formula, symmetry, theory, result
B₂BaO₆Zn₂, P2₁2₁2₁, r2SCAN meta-GGA, volume of the conventional unit cell (44 atoms) 555.7 Å³
Mg5In, P-62m, DFT (PBE), volume of the conventional unit cell (Z = 1) 137.8 Å³
strontium hafnate, P4mm, r2SCAN meta-GGA, volume of the conventional unit cell (5 atoms) 69.85 Å³
Cl₆Cs₂KLa, Fm3̄m, r2SCAN meta-GGA, volume of the conventional unit cell (Z = 4) 1513 Å³; volume per atom 37.82 Å³
Cu4CdZnSn2S8, P-42m, r2SCAN+rVV10, volume of the conventional unit cell 323.8 Å³; number of formula units Z 1
K2Hg3Ge2S8, C2, DFT (PBE), volume of the conventional unit cell 842.4 Å³; number of atoms in the cell 30
boron arsenide, Fm3̄m, DFT-LDA, volume of the conventional unit cell (8 atoms) 94.25 Å³
aluminum oxide, Cmc2₁, rigid-ion Morse (force field), volume of the conventional unit cell (20 atoms) 237.5 Å³
C₅GeSi₄, R3m, SevenNet-l3i5 (machine-learned potential), volume of the conventional unit cell (hexagonal axes) 325.4 Å³; number of atoms in the cell 30
Sb₃YZn₃, P6₃/mmc, HSE06 hybrid DFT, volume of the conventional unit cell 371.0 Å³; number of atoms in the cell 14
BaSi₄Sr, C222₁, r2SCAN+rVV10, volume of the conventional unit cell 579.9 Å³; number of formula units Z 4
HfPdCuAl, P-6m2, r2SCAN meta-GGA, volume of the conventional unit cell 127.8 Å³; number of formula units Z 2; volume per atom 15.97 Å³